Computed values

PaNF (R-3m, #166) | r2SCAN meta-GGA | mean electron effective mass: 8.70 m_e
Cu₂InBSe₄ (I-4, #82) | r²SCAN+SOC | mean electron effective mass: 0.11 m_e